First-principles data

Compound  Space group  System  Method  Remark  Result
ordered Mg0.25Cd0.75Te  Amm2  (001) face, top layer half a layer of Cd, then 2 Te  r2SCAN+rVV10  -  average surface energy of the two slab faces 0.46 J/m2; mean direction-averaged surface stress (tensile positive) 0.0 N/m
Fe5SiB2  I4/mcm  (101) face, top layer B, then Fe and, on the other side, top layer Fe, then Si  DFT (r2SCAN)  -  average surface energy of the two slab faces 2.59 J/m2; mean direction-averaged surface stress (tensile positive) 2.2 N/m
ScTiCu4Ga2 intermetallic  P4/mmm  (101) face, top layer ScTi, then Cu and, on the other side, top layer Cu, then Cu and 2 Ga  DFT (r2SCAN)  -  average surface energy of the two slab faces 1.72 J/m2; mean direction-averaged surface stress (tensile positive) 2.8 N/m
CoMnCr2O6 (cobalt manganese chromium oxide)  R3  (10-14) face, top layer O, then O, O and 2 Cr and, on the other side, top layer O, then 2 O  r2SCAN+U  -  average surface energy of the two slab faces 1.62 J/m2; mean direction-averaged surface stress (tensile positive) 2.1 N/m
Ba3MnSn2O9 (barium manganese tin oxide)  P-3m1  (10-10) face, top layer half a layer of O, then BaMnO and, on the other side, top layer half a layer of O, then BaSnO, 2 O and BaSnO  r2SCAN+U  -  average surface energy of the two slab faces 1.19 J/m2; occupied surface-state energy relative to the VBM 0.76 eV; mean direction-averaged surface stress (tensile positive) -0.7 N/m
Y2CuGe6 (yttrium copper germanide)  Amm2  (011) face, top layer Ge, then Ge and Cu and, on the other side, top layer Ge, then Y, Ge and Ge  DFT (r2SCAN)  -  average surface energy of the two slab faces 0.86 J/m2; mean direction-averaged surface stress (tensile positive) 1.1 N/m
Hf2MnFe3 intermetallic  R-3m  (10-11) face, top layer Hf, then Fe and, on the other side, top layer MnFe2, then Hf  DFT (r2SCAN)  -  average surface energy of the two slab faces 2.45 J/m2; mean direction-averaged surface stress (tensile positive) 0.4 N/m
CaV4O8 (calcium vanadium oxide)  Cm  (10-1) face, top layer half a layer of Ca, then O  DFT (r2SCAN)  -  average surface energy of the two slab faces 0.72 J/m2; mean direction-averaged surface stress (tensile positive) 1.4 N/m
Sc5Ti3N8 (scandium titanium nitride)  R-3m  (01-12) face, top layer Sc2Ti2N4, then Sc3TiN4 and, on the other side, top layer Sc3TiN4, then Sc2Ti2N4  DFT (r2SCAN)  -  average surface energy of the two slab faces 1.42 J/m2; mean direction-averaged surface stress (tensile positive) 3.4 N/m
Nb2NiAl3 intermetallic  P63/mmc  (10-11) face, top layer half a layer of Nb, then 2 Al and, on the other side, top layer half a layer of Nb, then NbAl  DFT (r2SCAN)  -  average surface energy of the two slab faces 2.45 J/m2; mean direction-averaged surface stress (tensile positive) 1.9 N/m
Y2NiAs2 (yttrium nickel arsenide)  P63/mmc  (0001) face, top layer NiAs, then Y and, on the other side, top layer Y, then As  DFT (r2SCAN)  -  average surface energy of the two slab faces 1.97 J/m2; mean direction-averaged surface stress (tensile positive) 2.0 N/m
Ba5P5I3  C2/m  (100) surface, ending in P over Ba and, on the other side, ending in I over P  r2SCAN+rVV10  -  average surface energy of the two slab faces 0.34 J/m2; mean direction-averaged surface stress (tensile positive) 0.5 N/m
UNi2Ge2  I4/mmm  (101) surface, ending in U over Ni and, on the other side, ending in Ni over Ge  DFT (r2SCAN)  -  average surface energy of the two slab faces 1.65 J/m2; mean direction-averaged surface stress (tensile positive) 0.4 N/m
PuPd2Si2  I4/mmm  (001) surface, ending in Pu over Si and, on the other side, ending in Si over 2 Pd  DFT (r2SCAN)  -  average surface energy of the two slab faces 1.73 J/m2; mean direction-averaged surface stress (tensile positive) 0.1 N/m
Sc4Mg3Ga intermetallic  P4/mmm  (100) face, top layer 4 Sc, then Mg3Ga and, on the other side, top layer Mg3Ga, then 4 Sc  DFT (r2SCAN)  -  average surface energy of the two slab faces 1.23 J/m2; mean direction-averaged surface stress (tensile positive) 1.4 N/m
TiW intermetallic  Amm2  (011) face, top layer half a layer of Ti, then Ti and 2 W and, on the other side, top layer half a layer of Ti, then TiW  DFT (r2SCAN)  -  average surface energy of the two slab faces 2.71 J/m2; mean direction-averaged surface stress (tensile positive) 2.7 N/m
Si2BP  I-42d  (101) face, top layer half a layer of Si, then P  DFT (r2SCAN)  -  average surface energy of the two slab faces 1.77 J/m2; depth of empty surface states below the conduction band minimum 0.11 eV; mean direction-averaged surface stress (tensile positive) 3.5 N/m
MgAu5Ga intermetallic  P4/mmm  (100) face, top layer MgAu2, then Au3Ga and, on the other side, top layer Au3Ga, then MgAu2  DFT (r2SCAN)  -  average surface energy of the two slab faces 0.96 J/m2; mean direction-averaged surface stress (tensile positive) 1.6 N/m
NiPt3 intermetallic  I4/mmm  (001) face, top layer 2 Pt, then NiPt and, on the other side, top layer NiPt, then 2 Pt  DFT (r2SCAN)  -  average surface energy of the two slab faces 2.12 J/m2; mean direction-averaged surface stress (tensile positive) 2.7 N/m
ordered ZnSnSb1.5P0.5  C2  (001) face, top layer Sb, then Zn and, on the other side, top layer Zn, then Sb  r2SCAN+rVV10  -  average surface energy of the two slab faces 0.70 J/m2; mean direction-averaged surface stress (tensile positive) 1.4 N/m
CoTi2S4 (cobalt titanium sulfide)  C2/m  (100) face, top layer Co, then 2 S and, on the other side, top layer 2 S, then Ti  DFT (r2SCAN)  -  average surface energy of the two slab faces 0.76 J/m2; mean direction-averaged surface stress (tensile positive) -0.5 N/m
YPtIn intermetallic  P-62m  (11-21) face, top layer PtIn, then Y and, on the other side, top layer 2 Pt, then 2 Y  DFT (r2SCAN)  -  average surface energy of the two slab faces 1.17 J/m2; mean direction-averaged surface stress (tensile positive) 1.3 N/m
RhSn4 intermetallic  P3121  (0001) face, top layer Sn, then Rh and, on the other side, top layer 2 Sn, then Sn  DFT (r2SCAN)  -  average surface energy of the two slab faces 0.87 J/m2; mean direction-averaged surface stress (tensile positive) 0.7 N/m
Ti6Co7Al16  Fm-3m  (110) surface, ending in 2 Al over 2 Ti and, on the other side, ending in Ti2Co3Al8 over 2 Al  DFT (r2SCAN)  -  average surface energy of the two slab faces 2.03 J/m2; mean direction-averaged surface stress (tensile positive) 1.9 N/m
CaScMg6 intermetallic  P-6m2  (10-10) face, top layer Sc, then Mg and, on the other side, top layer CaMg, then 2 Mg  DFT (r2SCAN)  -  average surface energy of the two slab faces 0.79 J/m2; mean direction-averaged surface stress (tensile positive) 0.1 N/m
Ba5Al5Sn  P-6m2  (0001) surface, ending in half a plane of Ba over BaAl and, on the other side, ending in half a plane of Ba over BaSn  DFT (r2SCAN)  -  average surface energy of the two slab faces 0.51 J/m2; mean direction-averaged surface stress (tensile positive) 0.6 N/m
ordered Ba3.5Ca0.5IrO6  R32  (01-12) face, top layer 2 Ba (out of Ba3Ca), then O and, on the other side, top layer BaCa (out of Ba3Ca), then O and O  DFT (r2SCAN)  The ionisation energy lies outside the usual range, so it may be wrong  average surface energy of the two slab faces 1.09 J/m2; mean direction-averaged surface stress (tensile positive) 0.8 N/m
ordered MnGa0.25Al0.75  Pmmm  (001) face, top layer MnAl, then MnAl and MnAl and, on the other side, top layer MnGa, then MnAl  DFT (r2SCAN)  -  average surface energy of the two slab faces 1.57 J/m2; mean direction-averaged surface stress (tensile positive) 1.3 N/m
Mn3Co3Ga2 intermetallic  Pmmm  (001) face, top layer MnCo, then MnGa and, on the other side, top layer MnGa, then 2 Co  DFT (r2SCAN)  -  average surface energy of the two slab faces 1.76 J/m2; mean direction-averaged surface stress (tensile positive) 1.8 N/m
Sr2BiGaO6  I4/m  (001) surface, ending in Sr2O2 over BiGaO4 and, on the other side, ending in BiGaO4 over Sr2O2  DFT (r2SCAN)  -  average surface energy of the two slab faces 1.15 J/m2; occupied surface-state energy relative to the VBM 0.18 eV; depth of empty surface states below the conduction band minimum 0.25 eV; mean direction-averaged surface stress (tensile positive) 1.6 N/m
BaAg2GaSn intermetallic  Imm2  (112) face, top layer half a layer of Ga, then Ag and, on the other side, top layer half a layer of Ga, then BaSn  DFT (r2SCAN)  -  average surface energy of the two slab faces 0.73 J/m2; mean direction-averaged surface stress (tensile positive) 0.4 N/m
Ca3ScAl8  R3m  (0001) surface, ending in Ca over Al, Ca, 3 Al and Sc and, on the other side, ending in 3 Al over Ca  DFT (r2SCAN)  -  average surface energy of the two slab faces 1.04 J/m2; mean direction-averaged surface stress (tensile positive) 1.4 N/m